formula  symmetry  functional  width of the transparency window above the lowest plasmon [eV]  C*  CIELAB lightness  a*  CIELAB yellow-blue coordinate b*  minimum principal-axis plasma energy ħω_p,min [eV]
O3-NaTiO2  R-3m  r²SCAN  3.05  36  32  36  -3  0.03